First-principles data

With evGW0, we obtain for Li8Sb2O9 [P-1] a calculated Eg of 6.3 eV.
With r²SCAN+rVV10, we obtain for NPaTe [Pmmn, No. 59] a formation energy of -1.4 eV/atom.
Calculations on AgAsBa [P-6m2, No. 187] with MS2 yield an electronic DOS in a window of about ±0.2 eV centered on the Fermi energy of 0.159 states/eV per atom and an average band velocity magnitude at EF of 2.037 10⁵ m/s.
Calculations on ISbTe [Pnma, No. 62] with an independent-particle absorption spectrum (r²SCAN+rVV10, shifted to HSE06's gap) yield a birefringence at 589 nm of 1.348, an index of refraction at 589 nm of 4.73 and a calculated absorption onset offset E_onset − Eg of 0.26 eV.
Calculations on zinc-blende CdSe [F-43m] (at 4.5 GPa) with PBEsol yield a lattice thermal conductivity at 300 K, averaged over x, y and z of 2.936 W/(m K) and an average κL at 300 K (isotopically pure) of 2.979 W/(m K). As measured, CdSe (wurtzite, P63mc) at ambient pressure has a thermal conductivity of 0.09 W/(cm K) (300 K).
Calculations on Au3CsTe3Tl2 [R-3c, No. 167] (treated as non-magnetic) with r²SCAN+rVV10 yield a density ρ of 8.48 g cm⁻³ and an E_coh of 3.07 eV/atom.
Calculations on the HKSSi (001) surface [P21/m, No. 11] with r²SCAN+rVV10 yield a surface energy of 0.2 J/m2.
With MACE-MPA-0 (machine-learned potential), we obtain for AlB2-type B2Y (+2% uniaxial deformation along [11-20], cell otherwise fixed) (remark: without LO-TO splitting) an ω_max(Γ) of 592 cm-1.
With PBE, we obtain for B4PtTi3 [P-6m2, No. 187] (treated as non-magnetic) a density ρ of 7.54 g cm⁻³, an E_coh of 6.74 eV/atom and a DOS at the Fermi level of 0.58 per eV per atom.
With PBEsol+DMFT at 600 K, paramagnetic, we obtain for HMnO4P [Cc, No. 9] (double counting: following, kelvin: 600) a paramagnetic DFT+DMFT gap of 5.7 eV, a largest long-lived local moment along one axis in paramagnetic DMFT of 4.9 μB and a largest DMFT instantaneous on-site magnetic moment (z component) of 4.89 μB.
With r2SCAN, we obtain for fluorite-type H2Nb [Fm-3m, No. 225] a density ρ of 6.71 g cm⁻³, a signed distance to the hull of all other phases (positive above) of -32 meV per atom, an E_coh of 3.96 eV/atom and a DOS at the Fermi level of 0.31 per eV per atom. Experiment gives it a cohesive energy of 4.13 eV per atom.
With a learned potential, quasi-harmonic to first order, on a structure that the potential relaxed and DFT didn't, we obtain for MgSn2F6 [P21/c] a MLIP-predicted CLTE at T = 300 K, averaged over the three axes of 29.9 10⁻⁶/K, a MLIP-predicted mode-averaged Gruneisen parameter at T = 300 K of 0.54 and a (∂P/∂T)_V at 300 K from a machine-learned interatomic potential of 1.04 MPa/K.